Calculated properties

tetragonal RuFeV$_2$ in P4/mmm, No. 123
functional: DFT (r2SCAN)
V–Fe nearest-neighbor distance: 2.52 Å
V–Ru nearest-neighbor distance: 2.59 Å

Cu2IrO5 in C2/c, (31-4) surface
functional: DFT (r2SCAN)
E$_{surf}$: 0.91 J/m^2

tetragonal IrMn$_4$Hf$_5$ in P4/mmm, No. 123
functional: DFT (r2SCAN)
⟨q$_{Bader}$⟩(Hf): 1.18 e
⟨q$_{Bader}$⟩(Mn): -1.03 e
⟨q$_{Bader}$⟩(Ir): -1.81 e

tetragonal AlZrSc$_2$C in P4/mmm, No. 123
functional: DFT (r2SCAN)
length of lattice vector a: 4.473 Å
c: 4.550 Å

hexagonal Cu$_6$GeNbS$_8$ in P6$_3$mc, No. 186
functional: DFT (r2SCAN)
ρ × λ (worst axis): 56.5 ×10⁻¹⁶ Ω m²

Pd9Zn9Si2 in I4mm
functional: DFT (r2SCAN)
E$_{compound}$ − E$_{competing}$ phases: 29 meV/atom
N(E$_F$): 0.28 per eV per atom

chrysene (C$_{18}$H$_{12}$), at 2 gigapascals
functional: DFT-LDA
effective mass of electrons: 1.04 mₑ

orthorhombic AlSr$_3$Sb$_3$ in Cmce, No. 64, interstitial hydrogen atom, at the allowed chemical potentials that minimize its formation energy
functional: r²SCAN+rVV10 with HSE06 band edges
formation energy in the +1 charge state with the Fermi level at the valence band maximum: 0.82 eV
formation energy in the -1 charge state with the Fermi level at the valence band maximum: 2.14 eV

cubic CeCs$_3$F$_6$ in Fm$\bar{3}$m, No. 225
functional: hybrid DFT (HSE06)
computed smallest valence-to-conduction band separation at the same k-point: 3.00 eV

LaRu in Pnma
functional: DFT (r2SCAN)
electric field gradient (EFG) V$_{zz}$ at lanthanum nuclei: -11.1 ×10²¹ V/m²
asymmetry parameter η of the La EFG tensor: 0.41
magnitude of C$_Q$(La): 55.1 MHz
frequency of the uppermost La NQR line: 11.6 MHz
electric field gradient (EFG) V$_{zz}$ at ruthenium nuclei: 4.44 ×10²¹ V/m²
asymmetry parameter η of the Ru EFG tensor: 0.19

orthorhombic ZnRb$_2$H$_4$ in Pnma, No. 62, hydrogen interstitial
functional: r²SCAN with HSE06 band edges
remark: further charges may be stable
E(1+/1-) - E$_{VBM}$: 3.22 eV
E$_{CBM}$ - E(1+/1-): 1.97 eV

monoclinic CrMg$_5$S$_6$ in C2/m, No. 12
functional: DFT (r2SCAN)
number of electrons in occupied 3d states per Cr atom: 4.7
band center ε_3d − E$_{VBM}$ of occupied Cr states: -2.26 eV
number of electrons in occupied 3p states per S atom: 5.4
band center ε_3p − E$_{VBM}$ of occupied S states: -4.13 eV